First-principles data

crystal	symmetry	functional	result
B11 AgZr	-	rVV10	cell volume 82.15 Å³; number of formula units Z 2; volume per atom 20.54 Å³
Bi$_{3}$Cs$_{4}$Tl	Pmm2	r2SCAN+rVV10	cell volume 400.3 Å³; number of formula units Z 1